Q: What does PBE give for monoclinic CuMg5O6 (P2/m, no. 10)?
A: The unit-cell volume is 115.7 Å³ and the number of formula units Z is 1.

Q: What does PBE give for wurtzite boron arsenide (P6_3mc, no. 186)?
A: The unit-cell volume is 55.99 Å³ and the number of atoms in the cell is 4.

Task: estimate the HSE06 result for monoclinic yttrium zirconate (C2/m, no. 12).
Answer: unit-cell volume (22 atoms) 358.3 Å³ and volume per atom 16.29 Å³

Task: estimate the optB88-vdW result for tetragonal AgPdY2 (P4/mmm, no. 123).
Answer: unit-cell volume 90.93 Å³ and number of atoms in the cell 4